First-principles data

## ZnGa$_{2}$SiAs$_{4}$ (I$\bar{4}$2m, tetragonal), n-type carriers
HSE06 + SOC results
peak thermoelectric power factor per relaxation time at room temperature for a thermopower magnitude of 100 μV/K or more: 5.0 ×10¹⁰ W/(m K² s)
peak thermoelectric power factor per relaxation time at 600 K for a thermopower magnitude of 100 μV/K or more: 55 ×10¹⁰ W/(m K² s)

## Ca2ZnSbN (P4/mmm), electrons
HSE06 + SOC results
(S²σ/τ)_max at room temperature: 5.2 ×10¹⁰ W/(m K² s)
(S²σ/τ)_max at T = 600 K: 13 ×10¹⁰ W/(m K² s)
(S²σ/τ)_max at T = 900 K: 21 ×10¹⁰ W/(m K² s)

## Tb$_{2}$SnS$_{5}$ (Pbam, orthorhombic), p-type transport
HSE06 results
(S²σ/τ)_max at room temperature: 7.5 ×10¹⁰ W/(m K² s)
(S²σ/τ)_max at T = 600 K: 18 ×10¹⁰ W/(m K² s)
(S²σ/τ)_max at T = 900 K: 24 ×10¹⁰ W/(m K² s)

## Y2MgSe4 (Fd-3m), electrons
HSE06 + SOC results
peak thermoelectric power factor per relaxation time at 900 K for a thermopower magnitude of 100 μV/K or more: 12 ×10¹⁰ W/(m K² s)

## Pb$_{4}$Zr$_{3}$TiO$_{12}$ (Cm, monoclinic), p-type transport
HSE06 + SOC results
peak thermoelectric power factor per relaxation time at room temperature for a thermopower magnitude of 100 μV/K or more: 11 ×10¹⁰ W/(m K² s)

## Sr$_{2}$Pb (Pnma, orthorhombic), p-type transport
HSE06 + SOC results
(S²σ/τ)_max at room temperature: 4.6 ×10¹⁰ W/(m K² s)
(S²σ/τ)_max at T = 600 K: 9.4 ×10¹⁰ W/(m K² s)
(S²σ/τ)_max at T = 900 K: 12 ×10¹⁰ W/(m K² s)

## ZnZrNb$_{2}$O$_{8}$ (P2, monoclinic), n-type carriers
r2SCAN + SOC results
(S²σ/τ)_max at room temperature: 15 ×10¹⁰ W/(m K² s)
(S²σ/τ)_max at T = 600 K: 24 ×10¹⁰ W/(m K² s)
(S²σ/τ)_max at T = 900 K: 27 ×10¹⁰ W/(m K² s)

## AlTa$_{3}$(PO$_{4}$)$_{6}$ (R3, rhombohedral), n-type carriers
HSE06 + SOC results
remark: The electrons are so heavy that they may hop rather than move in bands, which the calculation assumes
(S²σ/τ)_max at room temperature: 3.9 ×10¹⁰ W/(m K² s)
(S²σ/τ)_max at T = 600 K: 4.2 ×10¹⁰ W/(m K² s)
(S²σ/τ)_max at T = 900 K: 4.0 ×10¹⁰ W/(m K² s)

## LuCuO$_{2}$ (P6$_{3}$/mmc, hexagonal), n-type carriers
HSE06 + SOC results
peak thermoelectric power factor per relaxation time at room temperature for a thermopower magnitude of 100 μV/K or more: 11 ×10¹⁰ W/(m K² s)

## HfSn$_{2}$F$_{8}$ (C2/m, monoclinic), p-type transport
HSE06 + SOC results
peak thermoelectric power factor per relaxation time at room temperature for a thermopower magnitude of 100 μV/K or more: 6.3 ×10¹⁰ W/(m K² s)

## Sr3Sn2O7 (I4/mmm), holes
r2SCAN + SOC results
(S²σ/τ)_max at room temperature: 8.6 ×10¹⁰ W/(m K² s)
(S²σ/τ)_max at T = 600 K: 22 ×10¹⁰ W/(m K² s)
(S²σ/τ)_max at T = 900 K: 31 ×10¹⁰ W/(m K² s)

## BaMg$_{3}$TiN$_{4}$ (Cm, monoclinic), n-type carriers
r2SCAN + SOC results
(S²σ/τ)_max at room temperature: 19 ×10¹⁰ W/(m K² s)
(S²σ/τ)_max at T = 600 K: 38 ×10¹⁰ W/(m K² s)
(S²σ/τ)_max at T = 900 K: 51 ×10¹⁰ W/(m K² s)

## CuCoPtS$_{4}$ (Imma, orthorhombic), p-type transport
HSE06 + SOC results
peak thermoelectric power factor per relaxation time at room temperature for a thermopower magnitude of 100 μV/K or more: 11 ×10¹⁰ W/(m K² s)

## Al$_{2}$GeTe (I$\bar{4}$2d, tetragonal), n-type carriers
r2SCAN + SOC results
(S²σ/τ)_max at room temperature: 9.5 ×10¹⁰ W/(m K² s)
(S²σ/τ)_max at T = 600 K: 27 ×10¹⁰ W/(m K² s)
(S²σ/τ)_max at T = 900 K: 58 ×10¹⁰ W/(m K² s)

## stannite Cu$_{2}$ZnSnS$_{4}$, p-type transport
HSE06 + SOC results
peak thermoelectric power factor per relaxation time at room temperature for a thermopower magnitude of 100 μV/K or more: 15 ×10¹⁰ W/(m K² s)

## Tl2AlF5 (Cmcm), holes
r2SCAN + SOC results
(S²σ/τ)_max at room temperature: 5.9 ×10¹⁰ W/(m K² s)
(S²σ/τ)_max at T = 600 K: 15 ×10¹⁰ W/(m K² s)
(S²σ/τ)_max at T = 900 K: 25 ×10¹⁰ W/(m K² s)

## Ag$_{2}$CdZn$_{3}$Ga$_{2}$S$_{8}$ (P1, triclinic), n-type carriers
r2SCAN + SOC results
(S²σ/τ)_max at room temperature: 1.8 ×10¹⁰ W/(m K² s)
(S²σ/τ)_max at T = 600 K: 4.8 ×10¹⁰ W/(m K² s)
(S²σ/τ)_max at T = 900 K: 8.5 ×10¹⁰ W/(m K² s)

## Hg$_{2}$Cr$_{2}$O$_{8}$·H$_{2}$O (C2/c, monoclinic), n-type carriers
r2SCAN + SOC results
(S²σ/τ)_max at room temperature: 14 ×10¹⁰ W/(m K² s)
(S²σ/τ)_max at T = 600 K: 16 ×10¹⁰ W/(m K² s)
(S²σ/τ)_max at T = 900 K: 16 ×10¹⁰ W/(m K² s)

## Na$_{3}$RhH$_{6}$ (Pnma, orthorhombic), n-type carriers
HSE06 + SOC results
(S²σ/τ)_max at room temperature: 7.1 ×10¹⁰ W/(m K² s)
(S²σ/τ)_max at T = 600 K: 20 ×10¹⁰ W/(m K² s)
(S²σ/τ)_max at T = 900 K: 32 ×10¹⁰ W/(m K² s)

## Ba3AsN (P63/mmc), electrons
r2SCAN + SOC results
remark: The undoped crystal's own electrons and holes change the coefficient by 10 μV/K or more up to 10¹⁸ per cm³ at 900 K, and the second set's often at heavier doping and lower temperature too. Those values hang on the gap, and on giving electrons and holes the same relaxation time. r2SCAN usually makes a gap too narrow. HSE06 gives these bands a gap of 1.40 eV
peak thermoelectric power factor per relaxation time at 600 K for a thermopower magnitude of 100 μV/K or more: 18 ×10¹⁰ W/(m K² s)

## Cu2HgSnS4 (I-42m), electrons
HSE06 + SOC results
peak thermoelectric power factor per relaxation time at 900 K for a thermopower magnitude of 100 μV/K or more: 6.7 ×10¹⁰ W/(m K² s)

## larnite (Ca$_{2}$SiO$_{4}$), p-type transport
r2SCAN + SOC results
remark: The holes are so heavy that they may hop rather than move in bands, which the calculation assumes
(S²σ/τ)_max at room temperature: 8.0 ×10¹⁰ W/(m K² s)
(S²σ/τ)_max at T = 600 K: 7.7 ×10¹⁰ W/(m K² s)
(S²σ/τ)_max at T = 900 K: 8.1 ×10¹⁰ W/(m K² s)

## ZrSnO4 (Cmmm), holes
HSE06 + SOC results
(S²σ/τ)_max at room temperature: 5.3 ×10¹⁰ W/(m K² s)
(S²σ/τ)_max at T = 600 K: 15 ×10¹⁰ W/(m K² s)
(S²σ/τ)_max at T = 900 K: 29 ×10¹⁰ W/(m K² s)

## CaMg$_{5}$Bi$_{4}$ (P$\bar{3}$m1, trigonal), p-type transport
HSE06 + SOC results
(S²σ/τ)_max at room temperature: 2.4 ×10¹⁰ W/(m K² s)

## erniggliite (Tl$_{2}$SnAs$_{2}$S$_{6}$), n-type carriers
r2SCAN + SOC results
(S²σ/τ)_max at room temperature: 2.7 ×10¹⁰ W/(m K² s)
(S²σ/τ)_max at T = 600 K: 7.6 ×10¹⁰ W/(m K² s)
(S²σ/τ)_max at T = 900 K: 14 ×10¹⁰ W/(m K² s)

## wurtzite AlAs (P6$_{3}$mc, hexagonal), p-type transport
r2SCAN + SOC results
(S²σ/τ)_max at room temperature: 5.3 ×10¹⁰ W/(m K² s)
(S²σ/τ)_max at T = 600 K: 20 ×10¹⁰ W/(m K² s)
(S²σ/τ)_max at T = 900 K: 41 ×10¹⁰ W/(m K² s)

## wurtzite ZnSe, n-type carriers
r2SCAN + SOC results
(S²σ/τ)_max at room temperature: 1.4 ×10¹⁰ W/(m K² s)
(S²σ/τ)_max at T = 600 K: 4.0 ×10¹⁰ W/(m K² s)
(S²σ/τ)_max at T = 900 K: 7.1 ×10¹⁰ W/(m K² s)

## BiCuW2O8 (P-1), holes
r2SCAN + SOC results
remark: The undoped crystal's own electrons and holes change the coefficient by 10 μV/K or more up to 10¹⁸ per cm³ at 600 K and up to 10¹⁹ at 900 K, and the second set's often at heavier doping and lower temperature too. Those values, of which some even have their sign reversed, hang on the gap, and on giving electrons and holes the same relaxation time. r2SCAN usually makes a gap too narrow. HSE06 gives these bands a gap of 1.81 eV; The holes are so heavy that they may hop rather than move in bands, which the calculation assumes
(S²σ/τ)_max at room temperature: 9.1 ×10¹⁰ W/(m K² s)
(S²σ/τ)_max at T = 600 K: 11 ×10¹⁰ W/(m K² s)
(S²σ/τ)_max at T = 900 K: 9.8 ×10¹⁰ W/(m K² s)

## wurtzite-derived Zn$_{3}$MoN$_{4}$, n-type carriers
r2SCAN + SOC results
(S²σ/τ)_max at room temperature: 20 ×10¹⁰ W/(m K² s)
(S²σ/τ)_max at T = 600 K: 34 ×10¹⁰ W/(m K² s)
(S²σ/τ)_max at T = 900 K: 38 ×10¹⁰ W/(m K² s)

## CdZnTeSe (R3m, rhombohedral), p-type transport
r2SCAN + SOC results
(S²σ/τ)_max at room temperature: 4.9 ×10¹⁰ W/(m K² s)
(S²σ/τ)_max at T = 600 K: 15 ×10¹⁰ W/(m K² s)
(S²σ/τ)_max at T = 900 K: 27 ×10¹⁰ W/(m K² s)

## SrCu$_{4}$As$_{2}$ (R$\bar{3}$m, rhombohedral), n-type carriers
r2SCAN + SOC results
remark: The undoped crystal's own electrons and holes change the coefficient by 10 μV/K or more up to 10²¹ per cm³ at 300 K, up to 10²¹ at 600 K and up to 10²¹ at 900 K, and the second set's often at heavier doping and lower temperature too. Those values hang on the overlap, and on giving electrons and holes the same relaxation time. r2SCAN can close a real gap. HSE06 gives these bands no gap
(S²σ/τ)_max at room temperature: 3.0 ×10¹⁰ W/(m K² s)
(S²σ/τ)_max at T = 600 K: 6.4 ×10¹⁰ W/(m K² s)
(S²σ/τ)_max at T = 900 K: 7.8 ×10¹⁰ W/(m K² s)

## cubic perovskite KCaCl$_{3}$, n-type carriers
HSE06 + SOC results
(S²σ/τ)_max at room temperature: 2.8 ×10¹⁰ W/(m K² s)
(S²σ/τ)_max at T = 600 K: 7.8 ×10¹⁰ W/(m K² s)
(S²σ/τ)_max at T = 900 K: 14 ×10¹⁰ W/(m K² s)